{"compound": "Li4FePo3O12", "space_group": "P2", "method": "DFT-r2SCAN", "Bader partial charge averaged over Li sites [e]": 0.91, "Bader partial charge averaged over Fe sites [e]": 1.89, "Bader partial charge averaged over Po sites [e]": 2.86, "Bader partial charge averaged over O sites [e]": -1.18}
{"compound": "Ba2Pd2Au", "space_group": "Immm", "method": "DFT-r2SCAN", "Bader partial charge averaged over Ba sites [e]": 1.21, "Bader partial charge averaged over Pd sites [e]": -0.78, "Bader partial charge averaged over Au sites [e]": -0.85}